First-principles data

According to r2SCAN, ScInS2 (space group R-3m) has a directionally averaged hole effective mass (harmonic mean) of 0.292 m_0 and an energy difference ΔE with respect to the R3m phase of -7.69 meV/atom.

At the HSE06 level, CsMoHP2O9 (space group P21/c) shows a computed band gap of 4.8 eV.